Calculations on BaBiS2F (P4/nmm) with r2SCAN shifted to the HSE06 gap+SOC yield a calculated absorption onset energy minus bandgap of 0.01 eV and a photovoltaic efficiency limit of a 0.5 μm film from direct optical transitions of 26.5 %. With r2SCAN+rVV10 shifted to the HSE06 gap, we obtain for Na2MgUSe4 (P2/m) a calculated absorption onset energy minus bandgap of 0.47 eV, a photon energy at which the direct absorption coefficient reaches 10 μm⁻¹ of 3.03 eV, an absorption coefficient at 589 nm from direct transitions of 0.00 per μm and a photovoltaic efficiency limit of a 0.5 μm film from direct optical transitions of 8.0 %. With r2SCAN shifted to the HSE06 gap, we obtain for the rubidium potassium iridium fluoride RbKIrF6 (P312) a calculated absorption onset energy minus bandgap of 1.07 eV, a photon energy at which the direct absorption coefficient reaches 10 μm⁻¹ of 5.91 eV, an absorption coefficient at 589 nm from direct transitions of 0.00 per μm and a photovoltaic efficiency limit of a 0.5 μm film from direct optical transitions of 1.3 %. Calculations on the barium bismuth selenide BaBi2Se4 (Cmcm) with r2SCAN+rVV10 shifted to the HSE06 gap yield a calculated absorption onset energy minus bandgap of 0.26 eV, a photon energy at which the direct absorption coefficient reaches 10 μm⁻¹ of 2.04 eV, an absorption coefficient at 589 nm from direct transitions of 11 per μm and a photovoltaic efficiency limit of a 0.5 μm film from direct optical transitions of 26.3 %. Calculations on SbAsTe3 (C2/m) with r2SCAN+rVV10 shifted to the HSE06 gap yield a calculated absorption onset energy minus bandgap of 0.16 eV, a photon energy at which the direct absorption coefficient reaches 10 μm⁻¹ of 1.00 eV, an absorption coefficient at 589 nm from direct transitions of 84 per μm and a photovoltaic efficiency limit of a 0.5 μm film from direct optical transitions of 13.1 %. With r2SCAN+rVV10 shifted to the HSE06 gap, we obtain for the cesium silver neptunium telluride Cs2Ag2NpTe4 (C2/m) a calculated absorption onset energy minus bandgap of 0.41 eV, a photon energy at which the direct absorption coefficient reaches 10 μm⁻¹ of 1.72 eV, an absorption coefficient at 589 nm from direct transitions of 9.6 per μm and a photovoltaic efficiency limit of a 0.5 μm film from direct optical transitions of 17.9 %. With r2SCAN+U shifted to the HSE06 gap, we obtain for Gd3U2O10 (Cm) a calculated absorption onset energy minus bandgap of 0.10 eV, a photon energy at which the direct absorption coefficient reaches 10 μm⁻¹ of 2.43 eV, an absorption coefficient at 589 nm from direct transitions of 0.00 per μm and a photovoltaic efficiency limit of a 0.5 μm film from direct optical transitions of 10.7 %. With r2SCAN+rVV10 shifted to the HSE06 gap, we obtain for RbYPo2 (R-3m) a calculated absorption onset energy minus bandgap of 0.77 eV, a photon energy at which the direct absorption coefficient reaches 10 μm⁻¹ of 2.59 eV, an absorption coefficient at 589 nm from direct transitions of 0.00 per μm and a photovoltaic efficiency limit of a 0.5 μm film from direct optical transitions of 8.4 %. Calculations on WMoTe2Se2 (P3m1) with r2SCAN shifted to the HSE06 gap+SOC yield a calculated absorption onset energy minus bandgap of 0.88 eV, a photon energy at which the direct absorption coefficient reaches 10 μm⁻¹ of 1.66 eV, an absorption coefficient at 589 nm from direct transitions of 24 per μm and a photovoltaic efficiency limit of a 0.5 μm film from direct optical transitions of 5.4 %. Calculations on the lithium scandium uranium selenide LiScUSe4 (Imma) with r2SCAN+rVV10 shifted to the HSE06 gap yield a calculated absorption onset energy minus bandgap of 0.01 eV, a photon energy at which the direct absorption coefficient reaches 10 μm⁻¹ of 2.37 eV, an absorption coefficient at 589 nm from direct transitions of 2.0 per μm and a photovoltaic efficiency limit of a 0.5 μm film from direct optical transitions of 20.2 %. With r2SCAN shifted to the HSE06 gap, we obtain for YBiMoO6 (P-31c) a calculated absorption onset energy minus bandgap of 0.70 eV, a photon energy at which the direct absorption coefficient reaches 10 μm⁻¹ of 3.03 eV, an absorption coefficient at 589 nm from direct transitions of 0.00 per μm and a photovoltaic efficiency limit of a 0.5 μm film from direct optical transitions of 8.2 %. With r2SCAN shifted to the HSE06 gap, we obtain for AuSiAs (R3m) a calculated absorption onset energy minus bandgap of 0.63 eV, a photon energy at which the direct absorption coefficient reaches 10 μm⁻¹ of 2.29 eV, an absorption coefficient at 589 nm from direct transitions of 6.4 per μm and a photovoltaic efficiency limit of a 0.5 μm film from direct optical transitions of 14.2 %. Calculations on SrAgSb (P63/mmc) with r2SCAN+rVV10 shifted to the HSE06 gap yield a calculated absorption onset energy minus bandgap of 0.58 eV, a photon energy at which the direct absorption coefficient reaches 10 μm⁻¹ of 1.92 eV, an absorption coefficient at 589 nm from direct transitions of 14 per μm and a photovoltaic efficiency limit of a 0.5 μm film from direct optical transitions of 7.7 %. With r2SCAN shifted to the HSE06 gap, we obtain for K4Tl3ScO8 (R-3m) a calculated absorption onset energy minus bandgap of 0.66 eV, a photon energy at which the direct absorption coefficient reaches 10 μm⁻¹ of 3.62 eV, an absorption coefficient at 589 nm from direct transitions of 0.00 per μm and a photovoltaic efficiency limit of a 0.5 μm film from direct optical transitions of 5.2 %. Calculations on Ba2AlSbTe5 (Pnma) with r2SCAN+rVV10 shifted to the HSE06 gap yield a calculated absorption onset energy minus bandgap of 0.04 eV, a photon energy at which the direct absorption coefficient reaches 10 μm⁻¹ of 2.44 eV, an absorption coefficient at 589 nm from direct transitions of 1.7 per μm and a photovoltaic efficiency limit of a 0.5 μm film from direct optical transitions of 20.6 %. With r2SCAN shifted to the HSE06 gap, we obtain for the sodium calcium rhodium oxide NaCa3RhO6 (R-3c) a calculated absorption onset energy minus bandgap of 0.04 eV, a photon energy at which the direct absorption coefficient reaches 10 μm⁻¹ of 1.42 eV and a photovoltaic efficiency limit of a 0.5 μm film from direct optical transitions of 31.9 %. With r2SCAN+rVV10 shifted to the HSE06 gap, we obtain for Rb5SrNbP4 (Cc) a calculated absorption onset energy minus bandgap of 0.26 eV, a photon energy at which the direct absorption coefficient reaches 10 μm⁻¹ of 2.41 eV, an absorption coefficient at 589 nm from direct transitions of 3.3 per μm and a photovoltaic efficiency limit of a 0.5 μm film from direct optical transitions of 22.0 %. With r2SCAN+U shifted to the HSE06 gap, we obtain for MnGaTeO6 (C2/c) a calculated absorption onset energy minus bandgap of 0.30 eV, a photon energy at which the direct absorption coefficient reaches 10 μm⁻¹ of 2.81 eV, an absorption coefficient at 589 nm from direct transitions of 0.00 per μm and a photovoltaic efficiency limit of a 0.5 μm film from direct optical transitions of 11.0 %. With r2SCAN+U shifted to the HSE06 gap, we obtain for the calcium titanium oxide CaTi2O4 (Pnma) a calculated absorption onset energy minus bandgap of 0.20 eV, a photon energy at which the direct absorption coefficient reaches 10 μm⁻¹ of 4.26 eV, an absorption coefficient at 589 nm from direct transitions of 0.00 per μm and a photovoltaic efficiency limit of a 0.5 μm film from direct optical transitions of 13.9 %. Calculations on BaCdOSe (P63mc) with r2SCAN+rVV10 shifted to the HSE06 gap yield a calculated absorption onset energy minus bandgap of 0.02 eV, a photon energy at which the direct absorption coefficient reaches 10 μm⁻¹ of 3.38 eV, an absorption coefficient at 589 nm from direct transitions of 0.00 per μm and a photovoltaic efficiency limit of a 0.5 μm film from direct optical transitions of 9.0 %. Calculations on Ca2MgCr2O8·2H2O (P-1) with r2SCAN+U shifted to the HSE06 gap yield a calculated absorption onset energy minus bandgap of 0.06 eV, a photon energy at which the direct absorption coefficient reaches 10 μm⁻¹ of 4.74 eV, an absorption coefficient at 589 nm from direct transitions of 0.00 per μm and a photovoltaic efficiency limit of a 0.5 μm film from direct optical transitions of 8.6 %. With r2SCAN+rVV10 shifted to the HSE06 gap, we obtain for the barium nickel scandium selenide BaNiScSe3 (P-1) a calculated absorption onset energy minus bandgap of 0.10 eV, a photon energy at which the direct absorption coefficient reaches 10 μm⁻¹ of 1.54 eV, an absorption coefficient at 589 nm from direct transitions of 5.4 per μm and a photovoltaic efficiency limit of a 0.5 μm film from direct optical transitions of 29.9 %. Calculations on the copper zinc gold oxide CuZnAuO4 (Imma) with r2SCAN shifted to the HSE06 gap yield a calculated absorption onset energy minus bandgap of 0.50 eV, a photon energy at which the direct absorption coefficient reaches 10 μm⁻¹ of 2.12 eV, an absorption coefficient at 589 nm from direct transitions of 9.0 per μm and a photovoltaic efficiency limit of a 0.5 μm film from direct optical transitions of 16.8 %. Calculations on Co2OF3 (Cmcm) with r2SCAN+U shifted to the HSE06 gap yield a calculated absorption onset energy minus bandgap of 0.22 eV, a photon energy at which the direct absorption coefficient reaches 10 μm⁻¹ of 2.64 eV, an absorption coefficient at 589 nm from direct transitions of 0.00 per μm and a photovoltaic efficiency limit of a 0.5 μm film from direct optical transitions of 10.3 %. Calculations on the thallium bismuth sulfide Tl3BiS3 (P21/m) with r2SCAN+rVV10 shifted to the HSE06 gap yield a calculated absorption onset energy minus bandgap of 0.23 eV, a photon energy at which the direct absorption coefficient reaches 10 μm⁻¹ of 2.23 eV, an absorption coefficient at 589 nm from direct transitions of 6.5 per μm and a photovoltaic efficiency limit of a 0.5 μm film from direct optical transitions of 26.1 %. With r2SCAN+rVV10 shifted to the HSE06 gap, we obtain for K2GeSe3 (C2/m) a calculated absorption onset energy minus bandgap of 0.45 eV, a photon energy at which the direct absorption coefficient reaches 10 μm⁻¹ of 3.38 eV, an absorption coefficient at 589 nm from direct transitions of 0.00 per μm and a photovoltaic efficiency limit of a 0.5 μm film from direct optical transitions of 7.9 %. Calculations on Tl2(SH)Cl (P21/m) with r2SCAN+rVV10 shifted to the HSE06 gap yield a calculated absorption onset energy minus bandgap of 0.04 eV, a photon energy at which the direct absorption coefficient reaches 10 μm⁻¹ of 3.13 eV, an absorption coefficient at 589 nm from direct transitions of 0.00 per μm and a photovoltaic efficiency limit of a 0.5 μm film from direct optical transitions of 12.7 %. With r2SCAN+U shifted to the HSE06 gap, we obtain for La2Mo2O7 (Pnnm) a calculated absorption onset energy minus bandgap of 1.68 eV, a photon energy at which the direct absorption coefficient reaches 10 μm⁻¹ of 3.04 eV, an absorption coefficient at 589 nm from direct transitions of 0.47 per μm and a photovoltaic efficiency limit of a 0.5 μm film from direct optical transitions of 12.8 %. Calculations on cinnabar-type HgSe (P3221) with r2SCAN+rVV10 shifted to the HSE06 gap yield a calculated absorption onset energy minus bandgap of 0.20 eV, a photon energy at which the direct absorption coefficient reaches 10 μm⁻¹ of 2.68 eV, an absorption coefficient at 589 nm from direct transitions of 3.1 per μm and a photovoltaic efficiency limit of a 0.5 μm film from direct optical transitions of 25.4 %. Calculations on the francium uranium sulfide Fr4US5 (I4) with r2SCAN+rVV10 shifted to the HSE06 gap yield a calculated absorption onset energy minus bandgap of 0.25 eV, a photon energy at which the direct absorption coefficient reaches 10 μm⁻¹ of 2.51 eV, an absorption coefficient at 589 nm from direct transitions of 0.00 per μm and a photovoltaic efficiency limit of a 0.5 μm film from direct optical transitions of 10.3 %. With r2SCAN+rVV10 shifted to the HSE06 gap, we obtain for Tl2CN2 (P-1) a calculated absorption onset energy minus bandgap of 0.48 eV, a photon energy at which the direct absorption coefficient reaches 10 μm⁻¹ of 2.80 eV, an absorption coefficient at 589 nm from direct transitions of 0.00 per μm and a photovoltaic efficiency limit of a 0.5 μm film from direct optical transitions of 9.1 %. Calculations on AuAsO2 (C2) with r2SCAN+rVV10 shifted to the HSE06 gap yield a calculated absorption onset energy minus bandgap of 0.00 eV, a photon energy at which the direct absorption coefficient reaches 10 μm⁻¹ of 2.62 eV, an absorption coefficient at 589 nm from direct transitions of 0.00 per μm and a photovoltaic efficiency limit of a 0.5 μm film from direct optical transitions of 15.7 %.